Calculated properties

Within HSE06, an interfacial Se_Ge or Se_Si defect in the Ge/Si(001) heterostructure (sheet concentration of 1.69×10¹⁴ atoms/cm²) is found to have a solute segregation energy ΔE_seg referenced to a bulk-like site in Si of 0.00 eV, a solute segregation energy ΔE_seg referenced to a bulk-like site in Ge of -0.11 eV and a partition energy ΔE_part (in Ge relative to in Si) of 0.11 eV.
Within HSE06, substitutional Ga at the SiO2/Si(001) interface, Si site, dimer model (sheet concentration of 1.69×10¹⁴ atoms/cm²) (remark: a nearly equal site gives another shift; an idealized interface; this method failed its lab check) is found to have a solute segregation energy ΔE_seg referenced to a bulk-like site in Si of -0.09 eV.
Within r2SCAN, TiC contact, (111) face, on the (000-1) face of 4H-SiC, with germanium on silicon sites at the interface (sheet concentration of 0.76×10¹⁴ atoms/cm²) (remark: an idealized interface; this method failed its lab check on Si and Ge) is found to have a segregation energy referenced to the 4H-SiC interior (negative favours the interface) of 0.03 eV and a ΔSBH for electrons (doped − undoped) of -0.01 eV.
As replacing Ge or Si at the interface of SiO2 grown on Si0.75Ge0.25(001) (sheet concentration of 0.83×10¹⁴ atoms/cm²) was studied in r2SCAN (remark: a nearly equal site gives another shift; an idealized interface; this method failed its lab check), where its dopant energy at the interface relative to that in bulk Si0.75Ge0.25 equals -0.02 eV.
Y impurity on the Ni site at the interface between NiSi0.5Ge0.5(010) and Si0.5Ge0.5(001) (sheet concentration of 1.62×10¹⁴ atoms/cm²) was studied in r2SCAN (remark: another sort of site lies lower; a lone dopant may differ; an idealized interface; this method failed its lab check), where its dopant energy at the interface relative to that in bulk NiSi0.5Ge0.5 equals -1.89 eV and its ΔSBH for electrons (doped − undoped) equals -0.17 eV.